{"formula": "Mn3NiPt4", "sg": "Cmmm, #65", "xc": "DFT-r2SCAN", "energy above hull [meV/atom]": 6, "cohesive energy [eV/atom]": 5.24, "states at Fermi level [per eV per atom]": 0.54, "unenhanced Sommerfeld coefficient [mJ/(mol K²)]": 10.24, "density [g/cm³]": 14.61, "formation energy with spin-orbit coupling [eV/atom]": -0.588}